According to r2SCAN, Cu1 Mg6 Si1 in Amm2, No. 38 has a width of the energy range where the principal components of Re ε differ in sign of 0.00 eV and an average interband ε₂ between 800 and 2500 nm of 64.

At the r2SCAN level, BaPd5Sb2 in Immm shows a width of the energy range where the principal components of Re ε differ in sign of 0.00 eV and an average interband ε₂ between 800 and 2500 nm of 28.

According to r2SCAN, Al5 Cu4 Pd1 in P4/mmm, No. 123 has a width of the energy range where the principal components of Re ε differ in sign of 0.00 eV and an average interband ε₂ between 800 and 2500 nm of 42.

At the r2SCAN level, CaPt3As in P4/nmm shows a width of the energy range where the principal components of Re ε differ in sign of 0.00 eV and an average interband ε₂ between 800 and 2500 nm of 30.

At the r2SCAN level, Ge2 Lu1 Ni2 in I4/mmm, No. 139 shows a width of the energy range where the principal components of Re ε differ in sign of 0.00 eV and an average interband ε₂ between 800 and 2500 nm of 25.

At the r2SCAN level, La8 Pd1 Zn2 in C2/m, No. 12 shows a width of the energy range where the principal components of Re ε differ in sign of 0.00 eV and an average interband ε₂ between 800 and 2500 nm of 54.

At the r2SCAN level, Ag1 S5 Y6 in C2/m, No. 12 shows a width of the energy range where the principal components of Re ε differ in sign of 0.00 eV and an average interband ε₂ between 800 and 2500 nm of 34.

At the r2SCAN level, Au7 Ca2 Ge2 in C2/m, No. 12 shows a width of the energy range where the principal components of Re ε differ in sign of 0.00 eV and an average interband ε₂ between 800 and 2500 nm of 45.

According to r2SCAN, Ca1 Cd1 Pd1 in Pnma, No. 62 has a width of the energy range where the principal components of Re ε differ in sign of 0.00 eV and an average interband ε₂ between 800 and 2500 nm of 34.

According to r2SCAN, Ag7 Ca3 Ga4 in C2/m, No. 12 has a width of the energy range where the principal components of Re ε differ in sign of 0.00 eV and an average interband ε₂ between 800 and 2500 nm of 45.

At the r2SCAN+rVV10 level, Ba1 Bi2 Sb1 in C2/m, No. 12 shows a width of the energy range where the principal components of Re ε differ in sign of 0.14 eV and an average interband ε₂ between 800 and 2500 nm of 29.

At the r2SCAN level, LaCu2Zn5 in Immm shows a width of the energy range where the principal components of Re ε differ in sign of 0.00 eV and an average interband ε₂ between 800 and 2500 nm of 49.